Simulation summary

- Mn$_{3}$Pd$_{12}$Te (P4/mmm, #123): DFT (r2SCAN) density of electronic states at ε$_{F}$ 0.69 per eV per atom
- Mo3B2 (P4/mbm): DFT (r2SCAN) (remark: metallic, and in good metals electrons carry most of the heat) electronic thermal conductivity κ$_{e}$ at 300 K estimated using the Wiedemann-Franz law 34 W m⁻¹ K⁻¹, bulk-to-shear modulus ratio 1.72, compressional wave velocity 7.86 km/s, transverse speed of sound 4.50 km/s, mean sound velocity v$_{m}$ 5.00 km/s, T$_{D}$ 662 K, κ$_{L}$,min 1.9 W m⁻¹ K⁻¹
- Cu$_{2}$SiS$_{3}$ (Imm2, #44): r²SCAN+SOC (remark: The undoped crystal's own electrons and holes change the coefficient by 10 μV/K or more up to 10¹⁹ per cm³ at 600 K and up to 10²⁰ at 900 K, and the second set's often at heavier doping and lower temperature too. Those values, of which some even have their sign reversed, hang on the gap, and on giving electrons and holes the same relaxation time. r2SCAN usually makes a gap too narrow. HSE06 gives these bands a gap of 1.14 eV) intrinsic a-axis conductivity normalised by the relaxation time τ at 300 K 0.0039 ×10¹⁸ per Ω m s, intrinsic a-axis conductivity normalised by the relaxation time τ at 600 K 0.54 ×10¹⁸ per Ω m s, intrinsic a-axis conductivity normalised by the relaxation time τ at 900 K 3.5 ×10¹⁸ per Ω m s, intrinsic σ/τ along b at 300 K 0.00070 ×10¹⁸ per Ω m s, intrinsic σ/τ along b at 600 K 0.082 ×10¹⁸ per Ω m s, intrinsic σ/τ along b at 900 K 0.44 ×10¹⁸ per Ω m s
- Ba₆IrBi₂ (P2₁/c): r²SCAN+rVV10 Bi 6p electron count per atom (filled states) 4.9, occupied Bi 6p band center relative to the Fermi level -1.86 eV
- amorphous 71Nb$_{2}$O$_{5}$–19Ga$_{2}$O$_{3}$–10Ta$_{2}$O$_{5}$ (mol%): r²SCAN+rVV10 (remark: a learned potential made the glass) ρ 4.850 g/cc, elastic modulus (E) 77.731 GPa, ⟨CN_cation⟩ 5.489, average bond length 1.959 angstrom, formation energy E$_{f}$ -2.739 eV per atom
- CoNi$_{2}$Cu$_{2}$ (P$\bar{3}$m1, #164): DFT (r2SCAN) (remark: metallic, and in good metals electrons carry most of the heat) bulk-to-shear modulus ratio 2.46, compressional wave velocity 5.72 km/s, transverse speed of sound 2.94 km/s, mean sound velocity v$_{m}$ 3.29 km/s, T$_{D}$ 442 K, κ$_{L}$,min 1.3 W m⁻¹ K⁻¹
- Zr$_{11}$Ir$_{4}$Zn$_{9}$ (Cmmm, #65): DFT (r2SCAN) resistivity × MFP, worst axis 68.2 ×10⁻¹⁶ Ω m², transport spin polarization 3 %
- RaSrS2 (R-3m): DFT (r2SCAN) lattice constant a 4.465 angstrom, lattice parameter c 22.06 angstrom
- Mg3Ir2P2 (Cmcm), 193Ir Mössbauer spectrum: DFT (r2SCAN) site-averaged isomer shift δ$_{IS}$ (rel. to Ir metal) 0.51 mm/s
- Zr$_{3}$Cu$_{4}$Si$_{2}$ on top of 3C-SiC(100): DFT (r2SCAN) γ$_{int}$ 1.94 J m-2
- Ti$_{2}$Co$_{2}$SnSe (P$\bar{4}$m2, #115), (001) face, NSP calculation: DFT (r2SCAN) (remark: may be polar) surface formation energy 2.01 J m-2
- Cs$_{2}$GdScS$_{4}$ (P$\bar{3}$m1, #164): r²SCAN+rVV10 shifted to the HSE06 gap ordinary index n$_{o}$ at 589 nm (E ⊥ c) 2.42, refractive index along the c axis at 589 nm 2.31
- YSc$_{2}$InN$_{4}$ (P4/mmm, #123), +2% equibiaxial strain in (001): DFT (LDA) elastic strain energy 11.56 meV atom⁻¹, ⟨σ$_{∥}$⟩ (tension positive) 7.460 GPa
- Ca$_{3}$Ga$_{2}$N$_{4}$ (C2/c, #15), H interstitial defect (H$_{i}$): DD-RSH-CAM E(1+/1-) - E$_{VBM}$ 2.45 eV, E$_{CBM}$ - E(1+/1-) 1.09 eV
- MgCd$_{2}$Zn$_{2}$S$_{5}$ (Imm2, #44), +1% equibiaxial strain in (001), other strain components zero: PET-OMat-S (machine-learned potential) min. optical phonon freq. at Γ (imag. as negative) 46.05 1/cm
- Na$_{2}$RuO$_{3}$ (C2/c, #15), (111) face, top layer O, then O, from the bulk band edges: DFT (r2SCAN) surface electron affinity 2.72 eV
- CaLaPd4Ge2 (P-6m2), (11-20) surface, 6.5 Å film: DFT (r2SCAN) E$_{vac}$ − E$_{F}$ 3.53 eV
- HfZr$_{2}$Zn$_{6}$ (P6/mmm, #191): DFT (r2SCAN) single-crystal elastic constant C11 228 GPa, single-crystal elastic constant C12 56.2 GPa, single-crystal elastic constant C13 82.6 GPa, single-crystal elastic constant C33 162 GPa, single-crystal elastic constant C44 83.3 GPa
- Hf$_{2}$Te$_{3}$S (C2/m, #12): r²SCAN+rVV10 ΔE$_{f}$ -1.16 eV per atom
- CsCl-type VRu, at 600 kelvin: DFT (r2SCAN) (remark: metallic, and in good metals electrons carry most of the heat; the lattice part leaves out scattering by electrons, so may be too high) lattice thermal conductivity 7.6 W m⁻¹ K⁻¹, isotopically pure lattice thermal conductivity 7.7 W m⁻¹ K⁻¹, phonon thermal conductivity for a grain size of 100 nm 6.6 W m⁻¹ K⁻¹, phonon thermal diffusivity 2.5 mm²/s, constant-volume heat capacity 3.03 MJ/(m³ K), mode-heat-capacity-weighted average anharmonic linewidth as a percentage of frequency 2.5
- BaCa$_{2}$Ge$_{3}$O$_{9}$ (P$\bar{1}$, #2), (01$\bar{1}$) face, top layer 2 O, then CaO, from the bulk band edges: hybrid DFT (HSE06) surface electron affinity 2.63 eV
- TaWGe$_{2}$Si$_{2}$ (P4/mmm, #123), (110) face, 4.6-Å-thick slab: hybrid DFT (HSE06) near-Fermi-level density of states (DOS, window half-width ≈ 0.2 eV) 0.447 states/eV per atom
- BaMgPd2 (R-3m): DFT (r2SCAN) (remark: metallic, and in good metals electrons carry most of the heat) bulk-to-shear modulus ratio 2.03, compressional wave velocity 3.41 km/s, transverse speed of sound 1.86 km/s, mean sound velocity v$_{m}$ 2.08 km/s, T$_{D}$ 211 K, κ$_{L}$,min 0.46 W m⁻¹ K⁻¹
- MgS (R3m), Sc on Mg's site, site 3a at 0 0 0.22, in the growth that favours it most: r²SCAN with HSE06 band edges (remark: further charges may be stable) formation energy (E$_{F}$ = E$_{g}$/2) 0.07 eV
- LaCuHgAu (Amm2, #38), 1/1 superlattice: hybrid DFT (HSE06) volume per atom 22.9 Å³ per atom
- CuPd$_{2}$Se$_{2}$ (Ibam, #72): DFT (r2SCAN) Fermi-level DOS projected onto Cu 3d orbitals (per eV per Cu atom) 0.28, Fermi-level DOS projected onto Pd 4d orbitals (per eV per Pd atom) 0.86, Fermi-level DOS projected onto Se 4p orbitals (per eV per Se atom) 0.89
- Ta$_{2}$Mn$_{3}$Si (P6$_{3}$/mmc, #194): DFT (r2SCAN) net spin moment 0.00 μ_B/atom
- L12 TaRh$_{3}$ (Pm$\bar{3}$m, #221): DFT (r2SCAN) maximum phonon frequency 268 1/cm, first moment of the normalized phonon density of states 166 1/cm, Debye temperature from the first moment of the phonon density of states 318 K, largest phonon DOS gap 0 1/cm, ZPVE 30.9 meV atom⁻¹, heat capacity per unit mass at constant volume and 298 K 0.193 kJ/(kg K)
- HfZrB$_{4}$ (Pmmm, #47): DFT (LDA) volume per atom 9.7 Å³ per atom
- BaCaS$_{2}$ (R$\bar{3}$m, #166): r²SCAN+rVV10 bulk-to-shear modulus ratio 1.66, compressional wave velocity 5.13 km/s, transverse speed of sound 2.97 km/s, mean sound velocity v$_{m}$ 3.29 km/s, T$_{D}$ 325 K, κ$_{L}$,min 0.68 W m⁻¹ K⁻¹
- Ta2NiPdAl2 (C2/m): DFT-PBEsol min. optical phonon freq. at Γ (imag. as negative) 81.22 1/cm
- Y2PdAuGa4 (Amm2): DFT (r2SCAN) ΔE$_{f}$ -0.80 eV per atom